When La2Nb2O5Se2 (space group I4/mmm, no. 139) is calculated with r2SCAN meta-GGA, the net moment is 0.13 μB/atom.

When Ca3Ag2Al4 (space group C2/m, no. 12) is calculated with r2SCAN meta-GGA, the reflectance (450 nm) is 55 %, the reflectance (550 nm) is 67 %, the reflectance (633 nm) is 69 % and the reflectance (650 nm) is 69 %.

We ran PET-MAD-S 1.6 (machine-learned potential) on Pb3MgS4 (space group Pmn21) and found that its volume is 25.2 Å³/atom.

We ran r2SCAN meta-GGA on HfTi2C (space group Cmmm) and found that its shear modulus is 77 GPa and its Young's modulus is 194 GPa.

We ran HSE06 hybrid DFT on C14H22Cu3O16S2 (space group P-1, no. 2) and found that its calculated least direct gap is 3.75 eV.

We ran r²SCAN+rVV10 on AgAl5Se8 (space group P-42m, no. 111) (at 300 kelvin) and found that its frequency below which heat is carried in 100 nm grains (50%) is 64 cm-1 and its frequency below which heat is carried in 100 nm grains (90%) is 161 cm-1.

When Sc3ZrAl8 (01-12) (space group R3m, no. 160) (outermost layer 6 Al, subsurface ScZr) is calculated with r2SCAN meta-GGA, the work function is 4.31 eV.

When B5NPAs3 (space group Imm2, no. 44) is calculated with DFT (PBEsol) (remark: doubtful: the gap is so narrow that the bands may be inverted), the hole mass (harmonic mean over directions) is 0.277 m_e.

We ran r2SCAN meta-GGA on a neutral missing Ca atom in ordered CaMg0.5Zn2.5 (space group Cmcm, no. 63) (4a site (0, 0, 0), Ca-rich conditions) and found that its unrelaxed formation energy is 2.28 eV.

When CuZnW2O8 (space group P1, no. 1) is calculated with r2SCAN meta-GGA, the cohesive energy with spin-orbit coupling is 5.56 eV/atom.

When R-3m copper gallium oxide (01-12) covered by Cmcm LaRh(111) is calculated with r²SCAN+rVV10, the shortest distance across is 2.45 Å and the interface dipole is -0.71 eV.

We ran r2SCAN meta-GGA on LaHgAsO (space group P4/nmm) and found that its lowest optical phonon at the zone centre (negative if imaginary) is 27.72 cm⁻¹.

When interstitial Hf in Bi6HfO8(PO4)2 (space group C2) (in the growth that favours it most) is calculated with r²SCAN with HSE06 band edges (remark: further charges may be stable), the formation energy with Fermi level at valence band top (charge +5) is -5.70 eV, the formation energy with Fermi level at valence band top (charge +4) is -5.01 eV, the formation energy with Fermi level at valence band top (charge +3) is -2.93 eV, the formation energy with Fermi level at valence band top (charge +2) is -0.94 eV, the formation energy with Fermi level at valence band top (charge +1) is 2.71 eV and the formation energy with Fermi level at valence band top (charge 0) is 6.77 eV.

We ran r2SCAN meta-GGA on Sc4Mg3Ni (space group P4/mmm) and found that its reflectance (450 nm) is 49 %, its reflectance (550 nm) is 51 %, its reflectance (633 nm) is 55 % and its reflectance (650 nm) is 56 %.

We ran r²SCAN+U on Cu3Fe4(PO4)6 (space group P-1, no. 2) and found that its nearest neighbours (P–O) is 1.50 Å, its nearest neighbours (Fe–O) is 1.85 Å and its nearest neighbours (Cu–O) is 1.88 Å.

When electrons as charge carriers in TaMnCoAl (space group F-43m, no. 216) is calculated with HSE06 with spin–orbit coupling, the Seebeck coefficient at 600 K (doping 1e+18 per cm³) is -780 μV/K, the Seebeck coefficient at 600 K (doping 1e+19 per cm³) is -582 μV/K, the Seebeck coefficient at 600 K (doping 1e+20 per cm³) is -388 μV/K and the Seebeck coefficient at 600 K (doping 1e+21 per cm³) is -220 μV/K.

We ran r²SCAN+rVV10 with HSE06 band edges on Ga on Ge's site in GeSb4S7 (space group P21/m) (remark: further charges may be stable) and found that its zero phonon line (hole capture at charge -1) is 0.88 eV, its relaxation energy (hole capture at charge -1) is 0.53 eV, its mean phonon energy (hole capture at charge -1) is 16 meV, its lower bound on the Huang Rhys factor (hole capture at charge -1) is 34.1 and its classical barrier to nonradiative capture (hole capture at charge -1) is 0.06 eV.

When huntite-type samarium iron borate is calculated with r²SCAN+U (remark: 4f levels left out), the energy above hull is 16 meV/atom, the density is 4.54 g/cm³ and the net moment without 4f moments is 0.00 μB per formula unit.

When BaCa2LaPd (space group P4/mmm, no. 123) is calculated with r2SCAN meta-GGA, the interband ε2 (3 eV) is 4.7 and the interband ε2 (5 eV) is 3.1.

When ScHfS (space group P4/nmm) is calculated with HISS, the volume is 19.6 Å³/atom.

When CaPb2Cl6 (space group C2/m, no. 12) is calculated with r2SCAN meta-GGA (remark: doubtful: it includes the strain energy of another functional's geometry), the energy of formation is -1.81 eV/atom.

We ran r2SCAN meta-GGA on LiLa2PtO6 (space group P21/c, no. 14) and found that its site moments (Pt) is 0.31 μB.

We ran r2SCAN meta-GGA on Zr3IrC (space group Cmcm, no. 63) and found that its interband ε2 (3 eV) is 12 and its interband ε2 (5 eV) is 11.

We ran r²SCAN with HSE06 band edges on F incorporated on the O sublattice in kappa-aluminium oxide (4a site, fractional coordinates 0.02, 0.82, 0.13, growth limit where the defect forms most readily) (remark: further charges may be stable) and found that its formation energy with Fermi level at valence band top (charge +1) is -3.58 eV and its formation energy with Fermi level at valence band top (charge -1) is 9.57 eV.